compound, space group, method, remark, magnetic moment [μB per formula unit]
Hf₃TaFe₈, P3m1, DFT (r2SCAN), -, 15.26
Ti5CrN6, C2/m, hybrid DFT (HSE06), not the ground state, 2.97
Ag₃Ni₃TeO₈, C2/m, DFT (r2SCAN), the magnetic order is undecided, 1.21
MnCuCoAl, F4̄3m, DFT (LDA), another spin order may be lower, 3.74
ScVO₃, Ibca, hybrid DFT (HSE06), the magnetic order is undecided, 2.0
HfZrAl₄, P3̄m1, DFT (r2SCAN), -, 0.00
VZr₄S₆Se₄, P3m1, HISS, another spin order may be lower, 1.04
Ag₂BiNi₂V₂O₈(AsO₄), I4₁/acd, r2SCAN+U, -, 0.00
Y₆In₃Al, P2₁/m, DFT (r2SCAN), -, 0.00
lanthanum(III) tungstate (La₂W₃O₁₂), C2/c, DFT (r2SCAN), -, 0.00
Y5Al4, C2/m, DFT (r2SCAN), -, 1.30
SrSi2S5, R-3c, DFT (r2SCAN), -, 0.00